With PBE, we obtain for Pt₂SBr₂ (I4̄m2, No. 119) (no spin) a formation energy of -0.34 eV/atom.
With r2SCAN, we obtain for PuSiO4 (I41/amd) a largest atomic magnetic moment of 3.56 μ_B.
Calculations on Sc3Zr2Si3 (P63/mcm) with r2SCAN yield a magnetic moment per atom of 0.00 Bohr magnetons per atom.
Calculations on gahnite (zinc aluminate) with PET-OMat-S (machine-learned potential) yield a mean κ_lat (T = 300 K) of 22.84 W/m·K and a mean phonon thermal conductivity κph at 300 K, excluding phonon-isotope scattering of 23.49 W/m·K. When ZnAl2O4 (Fd-3m) is measured, the thermal conductivity is 27.3 W/(m K) (ceramic, 97.0% dense, xenon flash).